First-principles data

Task: estimate the DFT-r2SCAN result for orthorhombic Ru3AlGe2 (space group Cmmm, no. 65).
Answer: energy above hull 9 meV/atom, cohesive energy 5.47 eV/atom, states at Fermi level 0.26 per eV per atom, unenhanced Sommerfeld coefficient 3.72 mJ/(mol K²) and density 9.81 g/cm³

Q: What does r2SCAN+U, harmonic, at constant volume give for olivine-type LiScGeO4 (element: Li)?
A: The harmonic heat capacity at 298 K by r2SCAN+U is 129.5 J/(mol K).